{"compound": "Lu7CsS11", "space_group": "Cmce", "method": "AM05", "unit cell volume [Å³]": 3767, "number of atoms in the cell": 152, "volume per atom [Å³]": 24.78}